First-principles data

We ran r2SCAN+U on KCu(HSeO3)2Cl [P2/c] and found that its energy above hull is 0.0 meV/atom and its density is 3.45 g/cm³.
We ran r²SCAN on ScAlN2 (scandium aluminum nitride) [Pmc21] and found that its energy above hull is 197 meV/atom, its cohesive energy is 6.01 eV/atom and its density is 3.42 g/cm³.
We ran r2SCAN+U on K11LiMn4O16 (potassium lithium manganese oxide) [I-42m] and found that its energy above hull is 7 meV/atom and its density is 2.84 g/cm³.
When Pb2FePuO8 (lead iron plutonium oxide) [Cmmm] is calculated with r2SCAN+U, the energy above hull is 86 meV/atom and the density is 8.72 g/cm³.